First-principles data

Bi2Pt2AuTe4 in P-3m1 by r2SCAN+rVV10 -> net magnetic moment 0.00 μB/formula unit
Fe2Pt3Co3 in P4mm by GGA-PBE (remark: another spin order may be lower) -> net magnetic moment 11.65 μB/formula unit
intermetallic Ti3RhPtIn3 in P-6, no. 174 by r²SCAN -> net magnetic moment 0.03 μB/formula unit
cesium titanium fluoride (Cs3TiF6) in I4/mmm, no. 139 by HSE (remark: another spin order may be lower) -> net magnetic moment 1.0 μB/formula unit
LaFe2SbO6 in Cmc21, no. 36 by r²SCAN -> net magnetic moment 0.00 μB/formula unit
intermetallic LiIn in Pm-3m, no. 221 by r²SCAN -> net magnetic moment 0.00 μB/formula unit
intermetallic CoPdPt7 in Fmm2, no. 42 by GGA-PBEsol (remark: another spin order may be lower) -> net magnetic moment 3.93 μB/formula unit
cerium gallium boride (Ce3Ga2B12) in Cmmm, no. 65 by r²SCAN (remark: the magnetic order is undecided) -> net magnetic moment 1.08 μB/formula unit
Pb15Zr16O45(TeO3) in P1 by HSE -> net magnetic moment 0.00 μB/formula unit
calcium manganese selenide (CaMn2Se4) in Fd-3m, no. 227 by GGA-PBEsol (remark: not the ground state) -> net magnetic moment 8.00 μB/formula unit
intermetallic Fe7Co in Cmmm, no. 65 by PW91 -> net magnetic moment 17.54 μB/formula unit
YNb6Sn6 in P6/mmm by r²SCAN -> net magnetic moment 0.00 μB/formula unit
titanium yttrium aluminum oxide (TiYAl2O6) in I-42m, no. 121 by GGA-PBE (remark: another spin order may be lower) -> net magnetic moment 1.0 μB/formula unit
nickel silicide (NiSi64) in R-3m, no. 166 by r2SCANh -> net magnetic moment 0.00 μB/formula unit
B20 MnSi by r²SCAN -> net magnetic moment 2.0 μB/formula unit
MnCrO2(OH)2 in P1, no. 1 by r2SCAN+U -> net magnetic moment 0.00 μB/formula unit
tantalum iridium germanide (TaIr4Ge) in P21/m, no. 11 by r²SCAN -> net magnetic moment 0.00 μB/formula unit
BaPtAs in P-6m2 by r2SCAN+rVV10 -> net magnetic moment 0.00 μB/formula unit
intermetallic TaNi6In in P63/mmc, no. 194 by r2SCAN+rVV10 -> net magnetic moment 0.00 μB/formula unit
hafnium cobalt silicide (Hf2CoSi2) in C2/m, no. 12 by r²SCAN -> net magnetic moment 0.00 μB/formula unit
TbAl3 in R-3m by r²SCAN (remark: 4f moments left out) -> net magnetic moment 0.00 μB/formula unit
intermetallic Mn7PtPd6 in P4/mmm, no. 123 by GGA-PBE (remark: another spin order may be lower) -> net magnetic moment 30.59 μB/formula unit
zinc manganese oxide (ZnMnO2) in I-42d, no. 122 by r2SCAN+U -> net magnetic moment 0.00 μB/formula unit
Rb2Li2Mg3H3F7 in Immm, no. 71 by r2SCAN+rVV10 -> net magnetic moment 0.00 μB/formula unit